Computed values

Q: What does r2SCAN give for La2 Pd2 Sc1 [P4/mbm]?
A: The plasma energy ħω_p is 2.73 eV, the RMS Fermi velocity is 2.49 ×10⁵ m/s, the ρλ is 18.7 ×10⁻¹⁶ Ω m², the min. plasma freq. is 2.44 eV, the ħω_p (max) is 3.22 eV and the product of bulk resistivity and mean free path (ρ_0λ) along the optimal axis is 13.9 ×10⁻¹⁶ Ω m².

Q: What does r2SCAN+rVV10 give for Cs2AmBr6 [P-3m1]?
A: The band center ε_4p − E_VBM of occupied Br states is -1.62 eV.

Q: What does r2SCAN+rVV10 give for amorphous Sb18Ge15Se67 (remark: a learned potential made the glass; this method failed its lab check; its conductivities tend to be low)?
A: The Allen-Feldman thermal conductivity at 600 K is 0.145 W/m-K.

Task: estimate the HSE06+D3(BJ) result for Nb2 Se6 Zr1 [C2/m].
Answer: calculated energy gap 0.00 eV

Q: What does r2SCAN give for Fe1 Mn2 Pt1 [I-4m2]?
A: The bulk modulus B_0 is 139 GPa.

Task: estimate the r2SCAN+rVV10 with HSE06 band edges result for Co at the Zn position in Ag2 Si1 Te4 Zn1 [I-4].
Answer: acceptor level (0/-) above E_v 1.05 eV and acceptor level (0/-) below E_c 0.50 eV

Task: estimate the r2SCAN+rVV10 result for C₂₄H₂₈I₂N₄Pd [P-1].
Answer: main component V_zz of the EFG tensor at I 56.5 ×10²¹ V/m², electric field gradient asymmetry η at the iodine nucleus 0.07, unsigned quadrupole coupling constant (QCC) of I 940 MHz and max. NQR freq. (I) 282 MHz

Q: What does r2SCAN+rVV10 give for Ag1 As3 Sn2 [Cc]?
A: The DOS at E_F with SOC is 0.016 per eV per atom.

Task: estimate the r2SCAN result for Cu1 Ir1 Ni1 Sn1 [F-43m].
Answer: imaginary part of the dielectric constant due to interband transitions at 3 eV 9.6 and imaginary part of the dielectric constant due to interband transitions at 5 eV 6.8

Q: What does revPBE give for Br3 Mo1 [Pmmn] (remark: it relaxed far from the starting structure)?
A: The ΔE_f is -0.62 eV per atom.
As measured, Br3 Mo1 (phase not stated) has a formation enthalpy of -284 kJ/mol (298 K).

Task: estimate the HSE06 result for Cs1 Rb1 Se1 Zn1 [F-43m].
Answer: calculated energy gap 2.38 eV

Q: What does r2SCAN give for Hf2 Pd1 Ru1 [Fm-3m]?
A: The plasma energy ħω_p is 5.60 eV, the RMS Fermi velocity is 5.54 ×10⁵ m/s and the ρλ is 8.99 ×10⁻¹⁶ Ω m².

Q: What does r2SCAN+rVV10 give for Au3 Fr1 P2 Rb2 [R-3m]?
A: The Rb 4p electron count per atom (filled states) is 6.0, the band center ε_4p − E_VBM of occupied Rb states is -11.88 eV, the Au 5d electron count per atom (filled states) is 9.7, the band center ε_5d − E_VBM of occupied Au states is -3.73 eV, the P 3p electron count per atom (filled states) is 4.3 and the band center ε_3p − E_VBM of occupied P states is -2.12 eV.

Q: What does r2SCANh give for CaZn15Ta8N24 [P1]?
A: The magnetic moment is 0.00 μB/atom.

Q: What does r2SCAN give for Cs1 Pt2 S3 [R-3m] (remark: without LO-TO splitting)?
A: The highest optical phonon frequency at Γ is 351 cm-1.

Q: What does TM give for As1 C2 Ga1 Mn4 [P-6m2] (no spin) (remark: doubtful: the cell isn't fully relaxed)?
A: The density of states within about 0.2 eV of the Fermi energy is 1.076 states/eV per atom.

Task: estimate the r2SCAN result for Bi3 Sc5 [Pnma].
Answer: electronic DOS at the Fermi energy 0.73 per eV per atom

Task: estimate the r2SCAN+U result for CrIrSbO6 [P42nm].
Answer: m* of holes parallel to the (001) plane 2.4 m0 and effective mass of holes in the c direction 21 m0

Task: estimate the LDA result for dry ice (CO₂) (remark: doubtful: it includes the strain energy of another functional's geometry).
Answer: structural energy difference relative to the P42/mnm form -5.02 meV atom⁻¹

Q: What does r2SCAN+U give for B2 Cr1 F8 In1 [C2/m]?
A: The mean atoms-in-molecules (AIM) basin volume for In is 28.7 Å3, the mean atoms-in-molecules (AIM) basin volume for Cr is 14.8 Å3, the mean atoms-in-molecules (AIM) basin volume for B is 1.0 Å3 and the mean atoms-in-molecules (AIM) basin volume for F is 15.6 Å3.

Q: What does r2SCAN give for Mn1 Ru1 V4 [P4/mmm]?
A: The Néel temperature T_N is 1310 K, the magnetic transition temperature from mean-field theory (MFT) is 2120 K, the Curie-Weiss temperature θ_CW is -3680 K, the magnon bandwidth W is 680 meV and the maximum magnon velocity is 170 km s⁻¹.

Q: What does r2SCAN give for O6 W1 Y2(010) surface [P2₁2₁2₁] (Y termination above O)?
A: The filled surface-state position with respect to the VB maximum is 0.23 eV, the energy separation of unfilled surface states below the conduction-band bottom is 0.10 eV and the azimuthally averaged tensile surface stress is -2.6 N/m.

Q: What does HSE06 give for Ga1 N1 Sc2 Zr1 [P4/mmm]?
A: The calculated energy gap is 0.00 eV.

Q: What does r2SCAN+U give for Ca1 Mn1 O8 P2 Sr1 [P-1]?
A: The bulk modulus B_0 is 80 GPa.

Q: What does r2SCAN+rVV10 give for Lu₂Ti₂O₇(100)/RbI(100)?
A: The work of separation per unit area is 0.579 J m-2, the shortest film–substrate distance is 2.57 angstrom and the interfacial dipole energy is 0.969 eV.

Q: What does r2SCAN + spin-orbit coupling give for conduction-band electrons in In1 P1 S1 Se3 [P1]?
A: The maximum S²σ/τ at room temperature is 4.3 ×10¹⁰ W/(m K² s), the maximum S²σ/τ at 600 K is 15 ×10¹⁰ W/(m K² s) and the maximum S²σ/τ at 900 K is 27 ×10¹⁰ W/(m K² s).

Q: What does r2SCAN give for Co1 Nb1 Zr1 [Fddd]?
A: The mean atoms-in-molecules (AIM) basin volume for Zr is 15.6 Å3, the mean atoms-in-molecules (AIM) basin volume for Nb is 18.1 Å3 and the mean atoms-in-molecules (AIM) basin volume for Co is 16.1 Å3.

Task: estimate the r2SCAN result for Al3 Ba2 In5 [P-4m2] (remark: metallic, and in good metals electrons carry most of the heat).
Answer: K/G 1.88, speed of longitudinal sound waves 3.73 km s⁻¹, transverse sound velocity 2.08 km s⁻¹, mean acoustic wave velocity 2.32 km s⁻¹, characteristic Debye temperature Θ 228 K and κ_min 0.48 W/m-K

Task: estimate the vdW-DF-cx result for MoTi2S4Se2 [P-3m1] (remark: doubtful).
Answer: density of states within about 0.2 eV of the Fermi energy 0.353 states/eV per atom

Q: What does r2SCAN+rVV10 give for O7 Ru1 V2 [Imma]?
A: The ΔE_f is -1.97 eV per atom.

Q: What does r2SCAN give for Bi2ScAlO6 [P21/c] (remark: without LO-TO splitting)?
A: The highest optical phonon frequency at Γ is 670 cm-1.

Q: What does r2SCAN+rVV10 give for La2 S1 Se2(010) surface [Cmc2₁] (Se termination above La)?
A: The perpendicular relaxation of the outermost selenium atoms away from the slab's central plane is -0.07 angstrom.